crystal & symmetry & system & method & volume per atom [Å^3/atom] \\
\hline
Pt4Cu & No. 87 & - & EAM (force field) & 14.1 \\
Na8SeO3 & Pm-3m & - & r²SCAN & 16.6 \\
CdMgS2 & No. 160 & pressure: 6 GPa & LDA & 21.4 \\
FeMn2N2 & No. 139 & - & r²SCAN & 10.3 \\